Calculated properties

PbBa (Cmcm) by r2SCAN+rVV10, for the best-conducting or the mean polarisation -> lowest plasmon energy (best-conducting or mean polarization) 9.54 eV